DFT results

Crystal	Space group	Method	Unit cell volume [Å³]	Number of atoms in the cell	Volume per atom [Å³]
monoclinic Hf6Si2BC	C2/m	PET-OMat-S (machine-learned potential)	337.5	20	16.88